Computed values

LuNiSb(100) [F-43m]/PbSe(100) [Fm-3m] interface, lattice match 2 by r²SCAN+rVV10 => work of separation 1.74 J/m², shortest distance across 2.48 Å, interface dipole -0.0591 eV
SrAu$_{12}$Al$_6$ (#166) by r2SCAN => quadrupole coupling size (Al) 3.69 MHz, highest NQR line (Al) 1.03 MHz
Sr$_2$Li$_2$HfSe$_5$ (#12), -0.5% (001) biaxial strain by PET-OMAD-S (machine-learned potential) => volume 23.5 Å³/atom
MgHfTeO$_6$ (#163) by r2SCAN => energy above hull 103 meV/atom, cohesive energy 5.39 eV/atom, density 6.61 g/cm³, formation energy with spin-orbit coupling -2.338 eV/atom